{"formula": "monoclinic Rb3K2TeO6", "sg": "C2/m", "xc": "r²SCAN", "total DOS at the Fermi energy calculated with SOC [per eV per atom]": 0.81}
{"formula": "defect chalcopyrite CdAl2Te4", "case": "point defect In_Cd, in the growth environment that most promotes this defect", "xc": "r2SCAN+rVV10 with HSE06 band edges", "defect formation energy ΔHD,q (q = +1, EF = EV) [eV]": -1.11, "defect formation energy ΔHD,q (q = 0, EF = EV) [eV]": 0.74, "defect formation energy ΔHD,q (q = -1, EF = EV) [eV]": 2.69}
{"formula": "cubic HfCoIrIn", "sg": "F-43m", "xc": "r²SCAN", "shear modulus of elasticity [GPa]": 79.8, "tensile modulus [GPa]": 209, "Poisson ratio": 0.31, "D_calc [g/cm^3]": 13.9, "bulk modulus of elasticity [GPa]": 182, "universal elastic anisotropy index": 0.59}
{"formula": "MgCoPI", "sg": "Pmm2", "xc": "GGA-PBEsol", "remark": "doubtful: it relaxed to a cell whose proportions differ from the given one's by over 8%", "mean density of states in a window of roughly ±0.2 eV centred on EF [states/eV per atom]": 0.662, "avg. Fermi velocity vF [10⁵ m/s]": 3.454, "spin polarisation in the vicinity of the Fermi level [%]": -14.18, "largest atomic spin magnetic moment [μB]": 1.275}
{"formula": "triclinic C12H10Dy2O16", "sg": "P-1", "case": "(1-10) surface, outermost layer HO, subsurface H and H, from the bulk band edges", "xc": "r2SCAN+rVV10", "remark": "4f levels left out", "surface ionization potential (IP) [eV]": 7.42}
{"formula": "orthorhombic ScNiB3", "sg": "Cmcm", "xc": "r²SCAN", "imaginary part of the interband dielectric function at 3 eV": 14, "imaginary part of the interband dielectric function at 5 eV": 7.7}
{"formula": "Sr2PtCu3Ge4", "sg": "P-4m2", "xc": "r²SCAN", "remark": "metallic, and in good metals electrons carry most of the heat", "B/G": 2.41, "vl [km/s]": 4.15, "shear sound velocity [km/s]": 2.14, "vm [km/s]": 2.40, "Debye temperature TD [K]": 269, "minimum phonon thermal conductivity [W m⁻¹ K⁻¹]": 0.66}
{"formula": "SrLaNiRuO6", "sg": "Pc", "xc": "r2SCAN+U", "Weiss temperature [K]": -30}
{"formula": "Mg3HgTe4", "sg": "P-43m", "xc": "HSEsol, of the electrons alone, at long wavelengths", "optical birefringence": 0.000, "RI": 2.479}
{"formula": "Ag2GeTe3", "sg": "Cmc21", "case": "holes", "xc": "HSE06 + SOC", "thermopower at 600 K for a doping level of 1e+18 cm⁻³ [μV K⁻¹]": 438, "thermopower at 600 K for a doping level of 1e+19 cm⁻³ [μV K⁻¹]": 321, "thermopower at 600 K for a doping level of 1e+20 cm⁻³ [μV K⁻¹]": 164, "thermopower at 600 K for a doping level of 1e+21 cm⁻³ [μV K⁻¹]": 65}
{"formula": "monoclinic Co3(C2O4)(SeO3)2", "sg": "C2/m", "xc": "r2SCAN+U", "bulk modulus B [GPa]": 73}
{"formula": "rhombohedral In2Ti5N3", "sg": "R-3m", "xc": "r²SCAN", "elastic stiffness C11 [GPa]": 308, "elastic stiffness C12 [GPa]": 70.7, "elastic stiffness C13 [GPa]": 112, "elastic stiffness C33 [GPa]": 288, "elastic stiffness C44 [GPa]": 110, "elastic stiffness C14 [GPa]": -2.5}
{"formula": "monoclinic MgMo2O7", "sg": "P21", "xc": "r²SCAN", "remark": "has imaginary modes", "maximum imaginary frequency in the phonon spectrum (given as negative) [cm⁻¹]": -67, "ω_max [cm⁻¹]": 1020, "maximum longitudinal phonon frequency at the Gamma point [cm⁻¹]": 1020}
{"formula": "Ti3NbMn8", "sg": "P3m1", "xc": "r²SCAN", "maximum integrated spin magnetization within an atomic sphere [μB]": 2.93}
{"formula": "VB2O4", "sg": "C2/c", "xc": "r2SCAN+U", "phonon free energy at 50 K [meV atom⁻¹]": 115, "phonon free energy at 100 K [meV atom⁻¹]": 115, "phonon free energy at 200 K [meV atom⁻¹]": 112, "phonon free energy at 298 K [meV atom⁻¹]": 105, "phonon free energy at 600 K [meV atom⁻¹]": 57, "phonon free energy at 1000 K [meV atom⁻¹]": -56}
{"formula": "orthorhombic MgSO4", "sg": "Cmcm", "case": "(112) surface, outermost layer O, subsurface O and O, from the bulk band edges", "xc": "HSE", "surface ionization potential (IP) [eV]": 9.48}
{"formula": "Y2MgHfN", "sg": "P4/mmm", "xc": "r²SCAN", "worst-axis resistivity scaling figure of merit ρ0 × λ [×10⁻¹⁶ Ω m²]": 15.8}
{"formula": "SrAu5", "sg": "F-43m", "xc": "r²SCAN", "plasma frequency ωp [eV]": 4.35, "rms Fermi velocity ⟨v_F²⟩^(1/2) [×10⁵ m/s]": 7.76, "ρ0λ product [×10⁻¹⁶ Ω m²]": 21.3}
{"formula": "monoclinic Na2Fe(SO4)F3", "sg": "P21/m", "xc": "r2SCAN+U shifted to the HSE06 gap", "refractive index n (λ → ∞)": 1.58, "high-frequency dielectric constant": 2.49, "refractive index at a wavelength of 589 nm": 1.60, "Δn(λ → ∞)": 0.057, "589 nm birefringence": 0.077, "Abbe value": 29}
{"formula": "amorphous boron-hydrogen (78 at.% B and 22 at.% H, 1.967 g/cm3)", "xc": "r2SCAN+rVV10", "remark": "a learned potential made the glass; the alloy has partly unmixed", "pressure in the simulation cell [GPa]": 1.9}
{"formula": "α-Si3N4", "sg": "P31c", "case": "interstitial H", "xc": "r2SCAN with HSE06 band edges", "relaxation energy E_rel (hole capture, initial charge -1) [eV]": 1.96, "photoluminescence peak energy for radiative recombination of a valence-band hole with the defect in charge state -1 [eV]": 1.16, "300 K emission peak width (FWHM) for capture of a VBM hole by the -1 charge state [eV]": 0.84}
{"formula": "monoclinic SrYAgTe3", "sg": "P21/m", "xc": "r2SCAN+rVV10", "elastic stiffness C44 [GPa]": 20.3, "elastic stiffness C55 [GPa]": 17.4, "elastic stiffness C66 [GPa]": 34.8, "elastic stiffness C15 [GPa]": -4.3, "elastic stiffness C25 [GPa]": -1.0, "elastic stiffness C35 [GPa]": 1.6}
{"formula": "triclinic LiLa2VO6", "sg": "P-1", "xc": "HSE", "high-frequency dielectric constant": 3.70, "RI": 1.92, "optical birefringence": 0.058, "sub-bandgap reflectance": 0.100, "electronic polarizability [Å³ per formula unit]": 15.8}
{"formula": "DyHoMgS4", "sg": "Imma", "xc": "r²SCAN", "me* along a [m_0]": 0.46, "electron m* (∥ c) [m_0]": 0.47, "me*[010] [m_0]": 0.47}
{"formula": "rhombohedral La2Ru3Fe", "sg": "R-3m", "xc": "GGA-PBEsol", "magnetization M [μ_B/atom]": 0.38}
{"formula": "Co2VSi3", "sg": "P-4m2", "xc": "GGA-PBEsol", "ΔHf [eV per atom]": -0.55}
{"formula": "orthorhombic Ga4AlAs2Sb3", "sg": "Imm2", "xc": "PET-OMat-S (machine-learned potential)", "lowest zone-center optical phonon frequency (negative if imaginary) [cm⁻¹]": 48.61, "average lattice thermal conductivity at 300 K [W m⁻¹ K⁻¹]": 14.28, "mean phonon thermal conductivity κph at 300 K, excluding phonon-isotope scattering [W m⁻¹ K⁻¹]": 14.45}
{"formula": "tetragonal Ga4AlSb5", "sg": "I-4", "xc": "r²SCAN", "ΔHf [eV per atom]": -0.24}
{"formula": "PtGe2", "sg": "P-1", "xc": "r²SCAN", "electron occupation of the 5d subshell per platinum atom": 8.9, "centroid of the occupied Pt 5d PDOS (EF = 0) [eV]": -4.39, "electron occupation of the 4s subshell per germanium atom": 1.5, "centroid of the occupied Ge 4s PDOS (EF = 0) [eV]": -8.64, "electron occupation of the 4p subshell per germanium atom": 2.5, "centroid of the occupied Ge 4p PDOS (EF = 0) [eV]": -4.31}
{"formula": "AlAs", "case": "migration of the tin interstitial, zinc-blende, q=+2", "xc": "r²SCAN", "three-dimensional diffusion barrier [eV]": 0.97}
{"formula": "Cu2HfS3", "sg": "P21/m", "xc": "HSE", "strong-absorption onset (α = 10 μm⁻¹) [eV]": 2.664, "589 nm reflectivity [%]": 27.81, "refractive index at a wavelength of 589 nm": 3.219, "extinction coefficient at 589 nm": 0.194, "refractive index at a wavelength of 193 nm": 2.047, "extinction coefficient at 193 nm": 1.315}
{"formula": "Gd(SO4)F", "sg": "Pnma", "xc": "HSE", "calculated bandgap energy [eV]": 7.92}